crystal & space group & method & result \\
\hline
triclinic C$_2$H$_7$K$_2$NO$_{13}$V$_2$ & P$\bar{1}$ & r²SCAN+U+rVV10 & unit cell volume (54 atoms) 587.5 Å³ \\
La2Rh2Bi & P4/mbm & r²SCAN & unit cell volume 239.1 Å³; number of atoms in the cell 10 \\